Computed values

* rhombohedral thallium indium disulfide (TlInS₂) (R3̄m), conduction-band electrons: r2SCAN + SOC (remark: The undoped crystal's own electrons and holes change the coefficient by 10 μV/K or more up to 10¹⁸ per cm³ at 900 K, and the second set's often at heavier doping and lower temperature too. Those values hang on the gap, and on giving electrons and holes the same relaxation time. r2SCAN usually makes a gap too narrow. HSE06 gives these bands a gap of 1.21 eV) Seebeck coefficient at 900 K and a carrier concentration of 1e+18 cm⁻³ -529 μV K⁻¹, Seebeck coefficient at 900 K and a carrier concentration of 1e+19 cm⁻³ -443 μV K⁻¹, Seebeck coefficient at 900 K and a carrier concentration of 1e+20 cm⁻³ -252 μV K⁻¹, Seebeck coefficient at 900 K and a carrier concentration of 1e+21 cm⁻³ -93 μV K⁻¹
* trigonal Ga₂Mg₂Se₅ (P3̄m1), hole transport: r2SCAN + SOC (remark: The undoped crystal's own electrons and holes change the coefficient by 10 μV/K or more up to 10¹⁸ per cm³ at 900 K, and the second set's often at heavier doping and lower temperature too. Those values hang on the gap, and on giving electrons and holes the same relaxation time. r2SCAN usually makes a gap too narrow. HSE06 gives these bands a gap of 1.24 eV) Seebeck coefficient at 900 K and a carrier concentration of 1e+18 cm⁻³ 307 μV K⁻¹, Seebeck coefficient at 900 K and a carrier concentration of 1e+19 cm⁻³ 476 μV K⁻¹, Seebeck coefficient at 900 K and a carrier concentration of 1e+20 cm⁻³ 294 μV K⁻¹, Seebeck coefficient at 900 K and a carrier concentration of 1e+21 cm⁻³ 146 μV K⁻¹
* hexagonal GaScZn₃BaO₇ (P6₃mc), conduction-band electrons: r2SCAN + SOC Seebeck coefficient at 900 K and a carrier concentration of 1e+18 cm⁻³ -503 μV K⁻¹, Seebeck coefficient at 900 K and a carrier concentration of 1e+19 cm⁻³ -308 μV K⁻¹, Seebeck coefficient at 900 K and a carrier concentration of 1e+20 cm⁻³ -134 μV K⁻¹
* orthorhombic Sn₃Ti₇O₂₀ (Cmmm), hole transport: HSE06 + SOC Seebeck coefficient at 900 K and a carrier concentration of 1e+18 cm⁻³ 706 μV K⁻¹, Seebeck coefficient at 900 K and a carrier concentration of 1e+19 cm⁻³ 508 μV K⁻¹, Seebeck coefficient at 900 K and a carrier concentration of 1e+20 cm⁻³ 313 μV K⁻¹, Seebeck coefficient at 900 K and a carrier concentration of 1e+21 cm⁻³ 136 μV K⁻¹
* Sc3InS6 (R3), electrons: HSE06 + SOC Seebeck coefficient at 900 K and a carrier concentration of 1e+18 cm⁻³ -728 μV K⁻¹, Seebeck coefficient at 900 K and a carrier concentration of 1e+19 cm⁻³ -529 μV K⁻¹, Seebeck coefficient at 900 K and a carrier concentration of 1e+20 cm⁻³ -331 μV K⁻¹, Seebeck coefficient at 900 K and a carrier concentration of 1e+21 cm⁻³ -136 μV K⁻¹
* tetragonal ZnMgTe₂ (I4̄2d), hole transport: r2SCAN + SOC Seebeck coefficient at 900 K and a carrier concentration of 1e+18 cm⁻³ 657 μV K⁻¹, Seebeck coefficient at 900 K and a carrier concentration of 1e+19 cm⁻³ 459 μV K⁻¹, Seebeck coefficient at 900 K and a carrier concentration of 1e+20 cm⁻³ 266 μV K⁻¹, Seebeck coefficient at 900 K and a carrier concentration of 1e+21 cm⁻³ 108 μV K⁻¹
* Mg6Ge2Si (Immm), electrons: r2SCAN + SOC (remark: The undoped crystal's own electrons and holes change the coefficient by 10 μV/K or more up to 10¹⁹ per cm³ at 600 K and up to 10¹⁹ at 900 K, and the second set's often at heavier doping and lower temperature too. Those values hang on the gap, and on giving electrons and holes the same relaxation time. r2SCAN usually makes a gap too narrow. HSE06 gives these bands a gap of 0.47 eV) Seebeck coefficient at 900 K and a carrier concentration of 1e+18 cm⁻³ -57 μV K⁻¹, Seebeck coefficient at 900 K and a carrier concentration of 1e+19 cm⁻³ -188 μV K⁻¹, Seebeck coefficient at 900 K and a carrier concentration of 1e+20 cm⁻³ -212 μV K⁻¹, Seebeck coefficient at 900 K and a carrier concentration of 1e+21 cm⁻³ -95 μV K⁻¹
* rhombohedral magnesium triflate (MgC₂S₂O₆F₆) (R3̄), conduction-band electrons: HSE06 + SOC Seebeck coefficient at 900 K and a carrier concentration of 1e+18 cm⁻³ -638 μV K⁻¹, Seebeck coefficient at 900 K and a carrier concentration of 1e+19 cm⁻³ -440 μV K⁻¹, Seebeck coefficient at 900 K and a carrier concentration of 1e+20 cm⁻³ -246 μV K⁻¹, Seebeck coefficient at 900 K and a carrier concentration of 1e+21 cm⁻³ -86 μV K⁻¹
* monoclinic bismuth selenide (Bi₂Se₃) (C2/m), conduction-band electrons: r2SCAN + SOC (remark: The undoped crystal's own electrons and holes change the coefficient by 10 μV/K or more up to 10¹⁸ per cm³ at 600 K and up to 10¹⁹ at 900 K, and the second set's often at heavier doping and lower temperature too. Those values hang on the gap, and on giving electrons and holes the same relaxation time. r2SCAN usually makes a gap too narrow. HSE06 gives these bands a gap of 0.57 eV) Seebeck coefficient at 900 K and a carrier concentration of 1e+18 cm⁻³ -124 μV K⁻¹, Seebeck coefficient at 900 K and a carrier concentration of 1e+19 cm⁻³ -196 μV K⁻¹, Seebeck coefficient at 900 K and a carrier concentration of 1e+20 cm⁻³ -158 μV K⁻¹, Seebeck coefficient at 900 K and a carrier concentration of 1e+21 cm⁻³ -34 μV K⁻¹
* monoclinic MgY₂Te₄ (C2/m), hole transport: r2SCAN + SOC (remark: The undoped crystal's own electrons and holes change the coefficient by 10 μV/K or more up to 10¹⁸ per cm³ at 900 K, and the second set's often at heavier doping and lower temperature too. Those values hang on the gap, and on giving electrons and holes the same relaxation time. r2SCAN usually makes a gap too narrow. HSE06 gives these bands a gap of 1.25 eV) Seebeck coefficient at 900 K and a carrier concentration of 1e+18 cm⁻³ 531 μV K⁻¹, Seebeck coefficient at 900 K and a carrier concentration of 1e+19 cm⁻³ 426 μV K⁻¹, Seebeck coefficient at 900 K and a carrier concentration of 1e+20 cm⁻³ 240 μV K⁻¹, Seebeck coefficient at 900 K and a carrier concentration of 1e+21 cm⁻³ 87 μV K⁻¹
* orthorhombic MgSr₂AsP (Cmc2₁), hole transport: HSE06 + SOC Seebeck coefficient at 900 K and a carrier concentration of 1e+18 cm⁻³ 655 μV K⁻¹, Seebeck coefficient at 900 K and a carrier concentration of 1e+19 cm⁻³ 458 μV K⁻¹, Seebeck coefficient at 900 K and a carrier concentration of 1e+20 cm⁻³ 268 μV K⁻¹, Seebeck coefficient at 900 K and a carrier concentration of 1e+21 cm⁻³ 120 μV K⁻¹
* orthorhombic BeZn₂O₃ (Imm2), hole transport: HSE06 + SOC Seebeck coefficient at 900 K and a carrier concentration of 1e+18 cm⁻³ 755 μV K⁻¹, Seebeck coefficient at 900 K and a carrier concentration of 1e+19 cm⁻³ 557 μV K⁻¹, Seebeck coefficient at 900 K and a carrier concentration of 1e+20 cm⁻³ 361 μV K⁻¹, Seebeck coefficient at 900 K and a carrier concentration of 1e+21 cm⁻³ 183 μV K⁻¹
* tetragonal ZnBeGe₂As₄ (I4̄), hole transport: r2SCAN + SOC (remark: The undoped crystal's own electrons and holes change the coefficient by 10 μV/K or more up to 10¹⁸ per cm³ at 900 K, and the second set's often at heavier doping and lower temperature too. Those values hang on the gap, and on giving electrons and holes the same relaxation time. r2SCAN usually makes a gap too narrow. HSE06 gives these bands a gap of 1.20 eV) Seebeck coefficient at 900 K and a carrier concentration of 1e+18 cm⁻³ 471 μV K⁻¹, Seebeck coefficient at 900 K and a carrier concentration of 1e+19 cm⁻³ 424 μV K⁻¹, Seebeck coefficient at 900 K and a carrier concentration of 1e+20 cm⁻³ 242 μV K⁻¹, Seebeck coefficient at 900 K and a carrier concentration of 1e+21 cm⁻³ 102 μV K⁻¹
* triclinic AuZnF₅ (P1̄), conduction-band electrons: HSE06 + SOC Seebeck coefficient at 900 K and a carrier concentration of 1e+18 cm⁻³ -805 μV K⁻¹, Seebeck coefficient at 900 K and a carrier concentration of 1e+19 cm⁻³ -607 μV K⁻¹, Seebeck coefficient at 900 K and a carrier concentration of 1e+20 cm⁻³ -408 μV K⁻¹, Seebeck coefficient at 900 K and a carrier concentration of 1e+21 cm⁻³ -212 μV K⁻¹
* tetragonal W₂Ca₃N₆ (I4/mmm), hole transport: r2SCAN + SOC (remark: The undoped crystal's own electrons and holes change the coefficient by 10 μV/K or more up to 10²¹ per cm³ at 300 K, up to 10²¹ at 600 K and up to 10²¹ at 900 K, and the second set's often at heavier doping and lower temperature too. Those values hang on the overlap, and on giving electrons and holes the same relaxation time. r2SCAN can close a real gap. HSE06 gives these bands no gap) Seebeck coefficient at 900 K and a carrier concentration of 1e+18 cm⁻³ 5 μV K⁻¹, Seebeck coefficient at 900 K and a carrier concentration of 1e+19 cm⁻³ 5 μV K⁻¹, Seebeck coefficient at 900 K and a carrier concentration of 1e+20 cm⁻³ 6 μV K⁻¹, Seebeck coefficient at 900 K and a carrier concentration of 1e+21 cm⁻³ 10 μV K⁻¹
* monoclinic SrLiSbS₃ (P2₁/c), conduction-band electrons: r2SCAN + SOC Seebeck coefficient at 900 K and a carrier concentration of 1e+18 cm⁻³ -572 μV K⁻¹, Seebeck coefficient at 900 K and a carrier concentration of 1e+19 cm⁻³ -375 μV K⁻¹, Seebeck coefficient at 900 K and a carrier concentration of 1e+20 cm⁻³ -192 μV K⁻¹, Seebeck coefficient at 900 K and a carrier concentration of 1e+21 cm⁻³ -69 μV K⁻¹
* Mg3ZnS4 (P-43m), holes: HSE06 + SOC Seebeck coefficient at 900 K and a carrier concentration of 1e+18 cm⁻³ 811 μV K⁻¹, Seebeck coefficient at 900 K and a carrier concentration of 1e+19 cm⁻³ 613 μV K⁻¹, Seebeck coefficient at 900 K and a carrier concentration of 1e+20 cm⁻³ 416 μV K⁻¹, Seebeck coefficient at 900 K and a carrier concentration of 1e+21 cm⁻³ 223 μV K⁻¹
* orthorhombic BaNH₁₁B₂ (Pnma), hole transport: r2SCAN + SOC (remark: The holes are so heavy that they may hop rather than move in bands, which the calculation assumes) Seebeck coefficient at 900 K and a carrier concentration of 1e+18 cm⁻³ 810 μV K⁻¹, Seebeck coefficient at 900 K and a carrier concentration of 1e+19 cm⁻³ 612 μV K⁻¹, Seebeck coefficient at 900 K and a carrier concentration of 1e+20 cm⁻³ 413 μV K⁻¹, Seebeck coefficient at 900 K and a carrier concentration of 1e+21 cm⁻³ 210 μV K⁻¹
* tetragonal barium tritelluride (BaTe₃) (P4̄2₁m), conduction-band electrons: HSE06 + SOC Seebeck coefficient at 900 K and a carrier concentration of 1e+18 cm⁻³ -661 μV K⁻¹, Seebeck coefficient at 900 K and a carrier concentration of 1e+19 cm⁻³ -467 μV K⁻¹, Seebeck coefficient at 900 K and a carrier concentration of 1e+20 cm⁻³ -278 μV K⁻¹, Seebeck coefficient at 900 K and a carrier concentration of 1e+21 cm⁻³ -120 μV K⁻¹
* V2O5 (Cc), holes: HSE06 + SOC Seebeck coefficient at 900 K and a carrier concentration of 1e+18 cm⁻³ 794 μV K⁻¹, Seebeck coefficient at 900 K and a carrier concentration of 1e+19 cm⁻³ 595 μV K⁻¹, Seebeck coefficient at 900 K and a carrier concentration of 1e+20 cm⁻³ 397 μV K⁻¹, Seebeck coefficient at 900 K and a carrier concentration of 1e+21 cm⁻³ 202 μV K⁻¹
* trigonal Be₂MgP₂ (P3̄m1), conduction-band electrons: HSE06 + SOC Seebeck coefficient at 900 K and a carrier concentration of 1e+18 cm⁻³ -547 μV K⁻¹, Seebeck coefficient at 900 K and a carrier concentration of 1e+19 cm⁻³ -351 μV K⁻¹, Seebeck coefficient at 900 K and a carrier concentration of 1e+20 cm⁻³ -167 μV K⁻¹
* tetragonal C₁₆H₂₄AgKN₄O₁₂ (I4/m), hole transport: r2SCAN + SOC (remark: The holes are so heavy that they may hop rather than move in bands, which the calculation assumes) Seebeck coefficient at 900 K and a carrier concentration of 1e+18 cm⁻³ 780 μV K⁻¹, Seebeck coefficient at 900 K and a carrier concentration of 1e+19 cm⁻³ 582 μV K⁻¹, Seebeck coefficient at 900 K and a carrier concentration of 1e+20 cm⁻³ 383 μV K⁻¹, Seebeck coefficient at 900 K and a carrier concentration of 1e+21 cm⁻³ 190 μV K⁻¹
* zircon-type thorium germanate, conduction-band electrons: HSE06 + SOC Seebeck coefficient at 900 K and a carrier concentration of 1e+18 cm⁻³ -549 μV K⁻¹, Seebeck coefficient at 900 K and a carrier concentration of 1e+19 cm⁻³ -353 μV K⁻¹, Seebeck coefficient at 900 K and a carrier concentration of 1e+20 cm⁻³ -169 μV K⁻¹
* orthorhombic HfScCuSe₄ (Imma), conduction-band electrons: r2SCAN + SOC (remark: The undoped crystal's own electrons and holes change the coefficient by 10 μV/K or more up to 10¹⁹ per cm³ at 300 K, up to 10¹⁹ at 600 K and up to 10²⁰ at 900 K, and the second set's often at heavier doping and lower temperature too. Those values hang on the gap, and on giving electrons and holes the same relaxation time. r2SCAN usually makes a gap too narrow. HSE06 gives these bands a gap of 0.47 eV) Seebeck coefficient at 900 K and a carrier concentration of 1e+18 cm⁻³ -2 μV K⁻¹, Seebeck coefficient at 900 K and a carrier concentration of 1e+19 cm⁻³ -21 μV K⁻¹, Seebeck coefficient at 900 K and a carrier concentration of 1e+20 cm⁻³ -114 μV K⁻¹